Within r²SCAN+rVV10, TmRbS₂ in R3̄m is found to have an isochoric molar heat capacity at 50 K of 33.2 J/(mol K), an isochoric molar heat capacity at 100 K of 64.0 J/(mol K), an isochoric molar heat capacity at 200 K of 87.2 J/(mol K), an isochoric molar heat capacity at 298 K of 93.6 J/(mol K), an isochoric molar heat capacity at 600 K of 98.4 J/(mol K) and an isochoric molar heat capacity at 1000 K of 99.2 J/(mol K). Within r²SCAN+rVV10, Au₂AgGeTe₄ in I4̄2m is found to have an energy above the hull (EAH) of 67 meV atom⁻¹, a cohesive energy (E_coh) of 3.12 eV atom⁻¹, a Fermi-level density of states of 0.50 per eV per atom, a γ_bare of 9.44 mJ/(mol K²), a ρ_calc of 7.51 g/cm^3 and a DFT+SOC formation energy of -0.006 eV atom⁻¹. Within PBEsol+DMFT, VN2S6 in R3 is found to have a γ of 12.735 mJ/(mol K²). NiYSi₂ in Amm2 was studied in PBEsol+DMFT, where its γ equals 5.308 mJ/(mol K²). CoCu₆GeS₈ in F4̄3m was studied in r²SCAN, where its energy above the hull (EAH) equals 22 meV atom⁻¹, its cohesive energy (E_coh) equals 3.86 eV atom⁻¹, its Fermi-level density of states equals 0.59 per eV per atom, its γ_bare equals 22.2 mJ/(mol K²) and its ρ_calc equals 4.54 g/cm^3. Sn₂Ni₄Y₃ in C2/m was studied in r²SCAN, where its energy above the hull (EAH) equals 76 meV atom⁻¹, its cohesive energy (E_coh) equals 4.69 eV atom⁻¹, its Fermi-level density of states equals 0.54 per eV per atom, its γ_bare equals 11.52 mJ/(mol K²), its ρ_calc equals 7.05 g/cm^3 and its DFT+SOC formation energy equals -0.524 eV atom⁻¹. SnAc₃N in Pm3̄m was studied in r²SCAN+rVV10, where its energy above the hull (EAH) equals 0.0 meV atom⁻¹, its cohesive energy (E_coh) equals 4.92 eV atom⁻¹, its Fermi-level density of states equals 0.57 per eV per atom, its γ_bare equals 6.75 mJ/(mol K²), its ρ_calc equals 9.07 g/cm^3 and its DFT+SOC formation energy equals -0.963 eV atom⁻¹. In₃Ho in Pm3̄m was studied in r²SCAN, where its energy above the hull (EAH) equals 0.0 meV atom⁻¹, its Fermi-level density of states equals 0.47 per eV per atom, its γ_bare equals 4.40 mJ/(mol K²) and its ρ_calc equals 8.75 g/cm^3. Within PBEsol+DMFT, SnRh₃CaGe in P6̄m2 is found to have a γ of 6.714 mJ/(mol K²). Zr5Sn in Cmmm was studied in r²SCAN, where its energy above the hull (EAH) equals 33 meV atom⁻¹, its cohesive energy (E_coh) equals 5.53 eV atom⁻¹, its Fermi-level density of states equals 0.86 per eV per atom, its γ_bare equals 12.12 mJ/(mol K²), its ρ_calc equals 7.00 g/cm^3 and its DFT+SOC formation energy equals -0.248 eV atom⁻¹. Within r²SCAN, Y₄C₂BiSb in P6̄m2 is found to have an energy above the hull (EAH) of 94 meV atom⁻¹, a cohesive energy (E_coh) of 5.34 eV atom⁻¹, a Fermi-level density of states of 0.29 per eV per atom, a γ_bare of 5.52 mJ/(mol K²), a ρ_calc of 6.56 g/cm^3 and a DFT+SOC formation energy of -0.768 eV atom⁻¹. USr₂Cs₃Se₆ in C2/m was studied in r²SCAN+rVV10, where its isochoric molar heat capacity at 50 K equals 157 J/(mol K), its isochoric molar heat capacity at 100 K equals 245 J/(mol K), its isochoric molar heat capacity at 200 K equals 283 J/(mol K), its isochoric molar heat capacity at 298 K equals 292 J/(mol K), its isochoric molar heat capacity at 600 K equals 298 J/(mol K) and its isochoric molar heat capacity at 1000 K equals 299 J/(mol K).